Calculated properties

RbIn2Br6 (space group P-4, no. 81) was studied in r²SCAN+rVV10, where its volume of the unit cell (18 atoms) equals 659.3 Å³ and its volume per atom equals 36.63 Å³. Within PBEsol, LuAgO (space group P4/nmm) is found to have a conventional cell volume of 101.6 Å³ and a number of atoms in the cell of 6. V2Pd2AgAu (space group C2, no. 5) was studied in PET-OMat-S (machine-learned potential), where its unit cell volume (Z = 2) equals 182.1 Å³ and its volume per atom equals 15.17 Å³. MnCl3 (space group C2/m, no. 12) was studied in r²SCAN+U, where its conventional cell volume (Z = 4) equals 397.1 Å³ and its volume per atom equals 24.82 Å³. Li2BrCl (space group P4/mmm, no. 123) was studied in PET-OMAD-S (machine-learned potential), where its unit cell volume equals 72.37 Å³ and its number of atoms in the cell equals 4. Within LDA, Ti2Ru3AgAl2 (space group P4/mmm, no. 123) is found to have a unit cell volume of 111.4 Å³ and a number of formula units Z of 1. CsMg3ZnPAs2 (space group Pmm2, no. 25) was studied in PBEsol, where its unit cell volume equals 196.7 Å³, its number of atoms in the cell equals 8 and its volume per atom equals 24.59 Å³. Mg2ZnSeS2 (space group Cmc2_1, no. 36) was studied in r2SCAN, where its unit cell volume equals 546.0 Å³ and its number of formula units Z equals 4.